Computed values

| Compound | Symmetry | System | Method | Median mean free path of heat carriers [nm] | Median v_g of heat-carrying phonons [km s⁻¹] | Median lifetime of heat-carrying phonons [ps] |
|---|---|---|---|---|---|---|
| CuMnInSe3 | Cm | at 300 K | r2SCAN+rVV10 | 98 | 2.0 | 47 |